[PET-OMAD-S (machine-learned potential)] Y2AlN3 (P-3m1): volume of the conventional unit cell = 73.52 Å³, number of formula units Z = 1
[DFT-PBEsol] Cd3HgS2Se2 (Pmm2, #25): volume of the conventional unit cell = 212.0 Å³, number of formula units Z = 1, volume per atom = 26.51 Å³
[DFT-r2SCAN] Ga3Mo2 (P4/mbm, #127): volume of the conventional unit cell = 151.1 Å³, number of atoms in the cell = 10, volume per atom = 15.11 Å³
[DFT-r2SCAN] potassium hexafluororhodate(IV) (P-3m1, #164): volume of the conventional unit cell = 129.7 Å³, number of formula units Z = 1
[DFT-r2SCAN] Au2Pd8Te (C2/m, #12): volume of the conventional unit cell (22 atoms) = 350.2 Å³, volume per atom = 15.92 Å³
[DFT-PBE] diniobium pentoxide (Pbam, #55): volume of the conventional unit cell = 248.6 Å³, number of formula units Z = 2, volume per atom = 17.76 Å³
[DFT-r2SCAN] Sr2Hf2ZrO8 (C2/m): volume of the conventional unit cell = 395.4 Å³, number of atoms in the cell = 26
[WC] ZrO2 (P42/nmc): volume of the conventional unit cell (Z = 2) = 66.79 Å³
[DFT-HSE06] AgCu3 (Cmmm, #65): volume of the conventional unit cell (8 atoms) = 108.5 Å³
[DFT-r2SCAN] BeBr4Cu2 (I-42m, #121): volume of the conventional unit cell = 333.4 Å³, number of formula units Z = 2
[PET-OMat-S (machine-learned potential)] AlMn3Ta2 (P4/mmm, #123): volume of the conventional unit cell = 83.02 Å³, number of formula units Z = 1
[DFT-PBEsol] CsCdSbCl6 (P312): volume of the conventional unit cell (Z = 1) = 311.8 Å³
[SevenNet-0 (machine-learned potential)] SeTe3Zn4 (P4/mmm, #123): volume of the conventional unit cell (8 atoms) = 183.3 Å³, volume per atom = 22.91 Å³
[DFT-r2SCAN] Cd2KLi2O4Rb (Cm, #8): volume of the conventional unit cell = 300.7 Å³, number of formula units Z = 2
[SevenNet-0 (machine-learned potential)] chromium(III) vanadate-III: volume of the conventional unit cell (Z = 4) = 295.3 Å³
[DFT-PBE] InNaSe (P4/mmm): volume of the conventional unit cell = 95.85 Å³, number of atoms in the cell = 3, volume per atom = 31.95 Å³